Computed values

With DFT (r2SCAN), we obtain for ScCo3C (space group Pm-3m) an E_hull of 84 meV atom⁻¹, a cohesive energy of 5.34 eV per atom, a density of states at the Fermi level of 0.45 per eV per atom, an unrenormalised electronic heat capacity coefficient of 5.30 mJ/(mol K²) and a ρ of 6.90 g/cc.
With DFT (r2SCAN), we obtain for CaCo3P2 (space group C2/m) an E_hull of 47 meV atom⁻¹, a cohesive energy of 4.51 eV per atom, a density of states at the Fermi level of 0.46 per eV per atom, an unrenormalised electronic heat capacity coefficient of 6.42 mJ/(mol K²) and a ρ of 5.87 g/cc.
Calculations on Ba6Au2TlI3 (space group C2/m) with r²SCAN+rVV10 yield an E_hull of 30 meV atom⁻¹, a cohesive energy of 3.45 eV per atom, a density of states at the Fermi level of 0.45 per eV per atom, an unrenormalised electronic heat capacity coefficient of 12.6 mJ/(mol K²), a ρ of 5.94 g/cc and a SOC-corrected formation energy of -1.152 eV per atom.
Calculations on Nb4CN (space group C2/m) with DFT (r2SCAN) yield an E_hull of 53 meV atom⁻¹, a cohesive energy of 7.12 eV per atom, a density of states at the Fermi level of 0.44 per eV per atom, an unrenormalised electronic heat capacity coefficient of 6.18 mJ/(mol K²) and a ρ of 7.92 g/cc.
With r²SCAN+rVV10, we obtain for NiBi2 (space group Pnma) an E_hull of 13 meV atom⁻¹, a cohesive energy of 3.32 eV per atom, a density of states at the Fermi level of 0.44 per eV per atom, an unrenormalised electronic heat capacity coefficient of 3.12 mJ/(mol K²), a ρ of 11.3 g/cc and a SOC-corrected formation energy of 0.058 eV per atom.
Calculations on PdTi3Se6 (space group R-3) with DFT (r2SCAN) yield an E_hull of 9 meV atom⁻¹, a cohesive energy of 4.50 eV per atom, a density of states at the Fermi level of 0.32 per eV per atom, an unrenormalised electronic heat capacity coefficient of 7.5 mJ/(mol K²) and a ρ of 5.80 g/cc.
With DFT (r2SCAN), we obtain for BaCdP2O7 (space group P-1) a heat capacity at constant volume (50 K) of 44 J/(mol K), a heat capacity at constant volume (100 K) of 92 J/(mol K), a heat capacity at constant volume (200 K) of 151 J/(mol K), a heat capacity at constant volume (298 K) of 187 J/(mol K), a heat capacity at constant volume (600 K) of 240 J/(mol K) and a heat capacity at constant volume (1000 K) of 260 J/(mol K).
With PBEsol+DMFT, we obtain for an isolated sheet of NbTe2 (space group P-6m2) (layer count 1) a Sommerfeld parameter γ of 10.092 mJ/(mol K²).
With r²SCAN+rVV10, we obtain for MgZnTe2 (space group Cm) a S_vib(50 K) of 28.0 J/(mol K), a S_vib(100 K) of 66.0 J/(mol K), a S_vib(200 K) of 122.0 J/(mol K), a S_vib(298 K) of 158.8 J/(mol K), a S_vib(600 K) of 226.8 J/(mol K) and a S_vib(1000 K) of 277.2 J/(mol K).
Calculations on Fe3OF5 (space group C2/m) with r²SCAN+U yield a S_vib(50 K) of 10.8 J/(mol K), a S_vib(100 K) of 48.6 J/(mol K), a S_vib(200 K) of 135.0 J/(mol K), a S_vib(298 K) of 204.3 J/(mol K), a S_vib(600 K) of 346.5 J/(mol K) and a S_vib(1000 K) of 458.1 J/(mol K).
Calculations on YMg4Ni2 (space group P42/mnm) with DFT (r2SCAN) yield an E_hull of 90 meV atom⁻¹, a cohesive energy of 2.99 eV per atom, a density of states at the Fermi level of 0.56 per eV per atom, an unrenormalised electronic heat capacity coefficient of 9.17 mJ/(mol K²) and a ρ of 3.77 g/cc.
Calculations on Na3CmF8 (space group I4/mmm) with DFT (r2SCAN) yield an E_hull of 0.0 meV atom⁻¹, a cohesive energy of 4.16 eV per atom, a density of states at the Fermi level of 0.43 per eV per atom, an unrenormalised electronic heat capacity coefficient of 1.21 ×10⁻⁴ k_B/K per atom, a ρ of 4.99 g/cc and a net magnetic moment of 5 μB per formula unit.
Calculations on LiZr3Se6 (space group P-3m1) with r²SCAN+rVV10 yield an E_hull of 10 meV atom⁻¹, a cohesive energy of 5.15 eV per atom, a density of states at the Fermi level of 0.29 per eV per atom, an unrenormalised electronic heat capacity coefficient of 6.8 mJ/(mol K²) and a ρ of 5.39 g/cc.
Calculations on Co2MnS4 (space group P4122) with DFT (r2SCAN) yield an E_hull of 30 meV atom⁻¹, a cohesive energy of 4.16 eV per atom, a density of states at the Fermi level of 0.32 per eV per atom, an unrenormalised electronic heat capacity coefficient of 5.32 mJ/(mol K²) and a ρ of 4.47 g/cc.
Calculations on VMoPt14 (space group Imm2) with PBEsol+DMFT yield a Sommerfeld parameter γ of 64.02 mJ/(mol K²).
With r²SCAN+rVV10, we obtain for Y3GeTe2 (space group C2/c) an E_hull of 15 meV atom⁻¹, a cohesive energy of 5.20 eV per atom, a density of states at the Fermi level of 0.31 per eV per atom, an unrenormalised electronic heat capacity coefficient of 4.38 mJ/(mol K²), a ρ of 5.91 g/cc and a SOC-corrected formation energy of -1.506 eV per atom.
Calculations on β-WB with DFT-PBEsol yield a lowest optical-branch frequency at the BZ center (negative for an imaginary mode) of 156.5 cm^-1, an α_V/3 (300 K) of 5.534 ppm/K, a Grüneisen parameter at 300 K of 1.948, an isobaric heat capacity at 300 K of 38.48 J/(mol K) and an entropy S at T = 298.15 K of 41.62 J/(mol K). Measurements on WB (I41/amd) find a linear thermal expansion coefficient of 6.9 10⁻⁶/K (293 to 2478 K, approximate) and a heat capacity of 33.52 J/(mol K) (298.16 K). Measurements on WB (tetragonal, I41/amd) find a standard entropy of 33.1 J/(mol K) (298 K).
With PBEsol+DMFT, we obtain for VSn(10-10) (space group P6/mmm) (12.5 Å thick) a Sommerfeld parameter γ of 5.818 mJ/(mol K²).
With DFT (r2SCAN), we obtain for LaY2Mg3 (space group P4/mmm) an E_hull of 9 meV atom⁻¹, a cohesive energy of 2.99 eV per atom, a density of states at the Fermi level of 1.27 per eV per atom, an unrenormalised electronic heat capacity coefficient of 17.94 mJ/(mol K²) and a ρ of 3.72 g/cc.
With DFT (r2SCAN), we obtain for Zr3Mo4 (space group I4/mmm) an E_hull of 96 meV atom⁻¹, a cohesive energy of 5.67 eV per atom, a density of states at the Fermi level of 0.86 per eV per atom, an unrenormalised electronic heat capacity coefficient of 14.14 mJ/(mol K²) and a ρ of 8.47 g/cc.
With DFT (r2SCAN), we obtain for Sc2InAl2 (space group P4/mbm) an E_hull of 110 meV atom⁻¹, a cohesive energy of 3.96 eV per atom, a density of states at the Fermi level of 0.31 per eV per atom, an unrenormalised electronic heat capacity coefficient of 3.65 mJ/(mol K²) and a ρ of 4.25 g/cc.
Calculations on Y3InO6 (space group R-3) with DFT (r2SCAN) yield a heat capacity at constant volume (50 K) of 26 J/(mol K), a heat capacity at constant volume (100 K) of 81 J/(mol K), a heat capacity at constant volume (200 K) of 163 J/(mol K), a heat capacity at constant volume (298 K) of 201 J/(mol K), a heat capacity at constant volume (600 K) of 235 J/(mol K) and a heat capacity at constant volume (1000 K) of 244 J/(mol K).
With PBEsol+DMFT, we obtain for Hf2V3Co (space group R-3m) a Sommerfeld parameter γ of 11.562 mJ/(mol K²).
Calculations on HfZrPdCu (space group Amm2) with DFT (r2SCAN) yield an E_hull of 45 meV atom⁻¹, a cohesive energy of 5.40 eV per atom, a density of states at the Fermi level of 0.70 per eV per atom, an unrenormalised electronic heat capacity coefficient of 6.56 mJ/(mol K²), a ρ of 10.12 g/cc and a SOC-corrected formation energy of -0.393 eV per atom.
With DFT (r2SCAN), we obtain for CsCmO3 (space group Pm-3m) an E_hull of 101 meV atom⁻¹, a cohesive energy of 4.78 eV per atom, a density of states at the Fermi level of 0.76 per eV per atom, an unrenormalised electronic heat capacity coefficient of 2.15 ×10⁻⁴ k_B/K per atom, a ρ of 8.41 g/cc and a net magnetic moment of 5 μB per formula unit.
With DFT (r2SCAN), we obtain for PdCu4Ge (space group C2/m) an E_hull of 60 meV atom⁻¹, a cohesive energy of 4.01 eV per atom, a density of states at the Fermi level of 0.34 per eV per atom, an unrenormalised electronic heat capacity coefficient of 4.80 mJ/(mol K²) and a ρ of 9.48 g/cc.
Calculations on Sr2RhPd3Sn4 (space group P-4m2) with DFT (r2SCAN) yield an E_hull of 8 meV atom⁻¹, a cohesive energy of 4.16 eV per atom, a density of states at the Fermi level of 0.56 per eV per atom, an unrenormalised electronic heat capacity coefficient of 13.1 mJ/(mol K²), a ρ of 7.76 g/cc and a SOC-corrected formation energy of -0.718 eV per atom.
With a learned potential, quasi-harmonic to first order, at constant pressure, without any electrons' part, on a structure that the potential relaxed and DFT didn't, we obtain for CuBS2 (space group I-42d) a heat capacity at constant pressure at 300 K by a learned potential of 78.0 J/(mol K).
Calculations on Mn2UPuO8 (space group Cmmm) with r²SCAN+U yield an E_hull of 105 meV atom⁻¹, a density of states at the Fermi level of 0.18 per eV per atom, an unrenormalised electronic heat capacity coefficient of 5.0 mJ/(mol K²), a ρ of 7.88 g/cc and a DOS at E_F with SOC of 0.16 per eV per atom.
With DFT (r2SCAN), we obtain for ScPd3Cu2 (space group Cmmm) an E_hull of 101 meV atom⁻¹, a cohesive energy of 4.51 eV per atom, a density of states at the Fermi level of 0.38 per eV per atom, an unrenormalised electronic heat capacity coefficient of 5.34 mJ/(mol K²) and a ρ of 9.37 g/cc.
Calculations on As2TeSe6 (space group C2/m) with r²SCAN+rVV10 yield a S_vib(50 K) of 52.2 J/(mol K), a S_vib(100 K) of 146.7 J/(mol K), a S_vib(200 K) of 279.9 J/(mol K), a S_vib(298 K) of 365.4 J/(mol K), a S_vib(600 K) of 519.3 J/(mol K) and a S_vib(1000 K) of 633.6 J/(mol K).
With PET-MAD, harmonic, at constant volume, on a structure that the potential relaxed and DFT didn't, we obtain for Sr4ON2 (space group Fd-3m) a harmonic vibrational heat capacity at T = 298 K using a machine-learning force field (MLFF) of 158.2 J/(mol K).